Simulation summary

Formula & Space group & Theory & Result \\
\hline
Cd4HgSe5 & I-4m2 & PET-MAD-S 1.6 (machine-learned potential) & cell volume V 580.8 Å³; number of atoms in the cell 20; volume per atom 29.04 Å³ \\
orthorhombic Cr1 F7 Hf1 Rb1 & Cmcm & r2SCAN+U & cell volume V 606.8 Å³; number of atoms in the cell 40 \\
triclinic Hf1 Nb2 O5 & P-1 & DFT-r2SCAN & cell volume V (Z = 4) 440.0 Å³ \\
monoclinic Al1 Ga1 P2 & P2/m & PBEsol+D4 & cell volume V (8 atoms) 161.8 Å³ \\
delta-cesium tin iodide & - & r2SCAN+D3 & cell volume V 879.8 Å³; number of atoms in the cell 20 \\
monoclinic Ru1 W3 & P2/m & DFT-r2SCAN & cell volume V (Z = 1) 61.81 Å³ \\
orthorhombic Pt1 Sb1 Se1 & Pmn21 & MACE-MPA-0 (machine-learned potential) & cell volume V (6 atoms) 135.3 Å³ \\
CdTe & P42/mnm & Stillinger-Weber (force field) & cell volume V 298.5 Å³; number of atoms in the cell 8; volume per atom 37.32 Å³ \\
orthorhombic Au1 Sb1 Te2 & Amm2 & DFT (LDA) & cell volume V 210.2 Å³; number of formula units Z 2 \\
rhombohedral Hf1 N2 Y1 & R-3m & DFT-r2SCAN & cell volume V (hexagonal axes, 12 atoms) 154.6 Å³; volume per atom 12.88 Å³ \\
orthorhombic Au1 Rb1 S1 & Cmcm & PET-OMAD-S (machine-learned potential) & cell volume V (Z = 4) 352.9 Å³; volume per atom 29.41 Å³ \\
TaMo7 & Im-3m & DFT-r2SCAN & cell volume V 254.1 Å³; number of formula units Z 2 \\
Ba3SrGe2Te8 & Pm & DFT-r2SCAN & cell volume V 534.4 Å³; number of atoms in the cell 14; volume per atom 38.17 Å³ \\
rhombohedral Be1 Ga2 O4 & R-3 & DFT-r2SCAN & cell volume V (hexagonal axes, 126 atoms) 1400 Å³; volume per atom 11.11 Å³ \\
trigonal Mg3 S1 Se1 Te1 & P3m1 & PET-OMAD-S+D3(BJ) (machine-learned potential) & cell volume V (Z = 1) 156.8 Å³ \\
monoclinic Pb1 Se1 Sn1 Te3 Zn2 & Pm & r2SCAN50+SOC & cell volume V 248.7 Å³; number of formula units Z 1 \\